Crystal & Space group & Functional & Integrated solar absorptance A$_{sol}$ of an optically flat surface [%] & Localised surface plasmon Q factor (−ε$_1$/ε$_2$) for 300 nm light & Ratio of the second-largest to the largest principal plasma energy \\
\hline
Ca$_2$Ir & #140 & r2SCAN+rVV10 & 48 & 0.09 & 0.64 \\